Simulation summary

| Compound | Symmetry | Theory | Result |
|---|---|---|---|
| NiCu | P-6m2, #187 | r²SCAN | unit cell volume (2 atoms) 21.80 Å³ |
| GeZnO2 | R-3m, #166 | GGA-PBE | unit cell volume (hexagonal axes) 142.6 Å³; number of formula units Z 3 |
| Co2NiB | I-4, #82 | GGA-PBEsol | unit cell volume (32 atoms) 286.5 Å³; volume per atom 8.952 Å³ |
| ZrTi2W | P4/mmm, #123 | PET-OMat-S (machine-learned potential) | unit cell volume (Z = 1) 73.10 Å³ |
| Zr6CuSn | Pm-3, #200 | SevenNet-l3i5 (machine-learned potential) | unit cell volume 168.6 Å³; number of formula units Z 1 |
| RuNiGe4 | R-3m, #166 | GGA-PBEsol | unit cell volume (hexagonal axes) 288.4 Å³; number of atoms in the cell 18 |
| PrGaTe2 | Cmcm, #63 | r2SCAN+rVV10 | unit cell volume (Z = 4) 513.0 Å³ |
| Sc3Sb2S | P-3m1, #164 | r2SCAN+SOC | unit cell volume (6 atoms) 136.0 Å³ |